{"formula": "TaCo8", "sg": "I4/mmm, tetragonal", "case": "spin-paired calculation", "xc": "DFT-r2SCAN", "mean density of states in a window of roughly ±0.4 eV centred on E_F [states/eV per atom]": 1.764}
{"formula": "ordered Ta0.5Nb0.5N", "sg": "Pmma, orthorhombic", "case": "3:3 superlattice", "xc": "rev-vdW-DF2", "mean density of states in a window of roughly ±0.4 eV centred on E_F [states/eV per atom]": 0.192}
{"formula": "RhPd2Cu5", "sg": "I4/mmm, tetragonal", "xc": "optB88-vdW", "mean density of states in a window of roughly ±0.4 eV centred on E_F [states/eV per atom]": 0.867}
{"formula": "MgLa2Rh3Ge4", "sg": "P-4m2", "case": "neutral Rh vacancy (5-fold site), 30-atom cell", "xc": "DFT-PBEsol", "mean density of states in a window of roughly ±0.4 eV centred on E_F [states/eV per atom]": 0.619}